Computed values

Compound & Space group & Theory & Result \\
\hline
C6H2B2F2Se4 & P-1 & PET-MAD-S 1.6+D3(BJ) (machine-learned potential) & unit-cell volume (16 atoms) 259.4 Å³ \\
Rb3CrSe4 & I-43m & PBEsol & unit cell volume (Z = 2) 531.6 Å³ \\
CsFeTi2O6 & Immm & r2SCAN+U+rVV10 & unit cell volume 582.0 Å³; number of formula units Z 4 \\
BaLuO6I & P312 & PBEsol & cell volume (Z = 1) 147.0 Å³ \\
Ru2CoPtSi8 & R3m & PBEsol & unit-cell volume (hexagonal axes) 519.6 Å³; number of formula units Z 3; volume per atom 14.43 Å³ \\
Mg3Be2Si5N10 & P1 & r²SCAN & unit cell volume 193.4 Å³; number of atoms in the cell 20 \\
Cs2RbKF4 & P2/m & r²SCAN & cell volume 190.0 Å³; number of formula units Z 1 \\
Th2RuC2 & I4/mmm & r²SCAN & cell volume (Z = 2) 182.9 Å³ \\
Mg2GeSiN4 & P21 & PBEsol & unit cell volume 179.3 Å³; number of formula units Z 2; volume per atom 11.20 Å³ \\
Ni2Fe2N & P4/mmm & r²SCAN & volume of the conventional unit cell (5 atoms) 52.68 Å³ \\
Ti4VSn3 & I4/mmm & PBEsol & volume of the conventional unit cell (Z = 2) 281.8 Å³ \\
Sn4Cd2Te3S3 & Amm2 & PBEsol & unit cell volume 632.4 Å³; number of atoms in the cell 24; volume per atom 26.35 Å³ \\
MoB & I41/amd & PBEsol & unit cell volume (16 atoms) 162.8 Å³ \\
Tl2C2O4 & P2_1/c & r2SCAN+rVV10 & volume of the conventional unit cell 244.0 Å³; number of formula units Z 2; volume per atom 15.25 Å³ \\
3R-AgScO2 & - & r²SCAN & conventional cell volume (hexagonal axes, 12 atoms) 165.4 Å³; volume per atom 13.78 Å³ \\
BaCuZnIn & R3m & r²SCAN & cell volume V (hexagonal axes, Z = 3) 314.3 Å³ \\